According to PBEsol, hexagonal Ta2Ti2VN5 (tantalum titanium vanadium nitride) in No. 187 has a lowest q = 0 optical phonon frequency ν_opt (minus sign if imaginary) of 84.04 cm⁻¹, a ρ_ph(300 K) in the ab plane of 35.53 μΩ·cm, a ρ_c (phonon-limited, 300 K) of 200.6 μΩ·cm, an EPC constant λ of 0.485 and a conduction-electron mean free path at room temperature of 4.186 nm.
According to r2SCAN, beta-potassium sulfate has a density-of-states mass of conduction electrons of 0.52 m₀, an effective conduction band density of states (300 K) of 9.3e+18 cm⁻³, an E_CB2 − E_CB1 of 1.37 eV, a valence-band hole effective mass of 8.3 m₀, a m_dh* of 7.1 m₀ and a VB effective density of states at room temperature of 4.7e+20 cm⁻³.